First-principles data

triclinic CrMnNbNiTi [#1] was studied in r2SCAN, where its volume of the conventional unit cell (Z = 5) equals 359.2 Å³.
Within r2SCAN+U, monoclinic FeO [#3] is found to have a unit cell volume (16 atoms) of 164.8 Å³.
Within PBE, tetragonal AsIn2P [#115] is found to have a unit cell volume of 112.1 Å³, a number of formula units Z of 1 and a volume per atom of 28.03 Å³.
rhombohedral Cs [#166] was studied in PBEsol, where its volume of the unit cell (hexagonal axes) equals 327.4 Å³ and its number of atoms in the cell equals 3.
Within MACE-MPA-0 (machine-learned potential), monoclinic Ag2Cl2CsI [#11] is found to have a unit cell volume (Z = 2) of 432.9 Å³.
rhombohedral GaInP2 [#166] was studied in HSE06, where its unit cell volume (hexagonal axes, 24 atoms) equals 556.5 Å³.
Ta3AlC2 [P63/mmc] was studied in PET-MAD-S 1.6 (machine-learned potential), where its volume of the conventional unit cell equals 157.8 Å³ and its number of formula units Z equals 2.
ilmenite-type O3SiZn [#148] was studied in r2SCAN, where its cell volume (hexagonal axes, Z = 6) equals 268.8 Å³.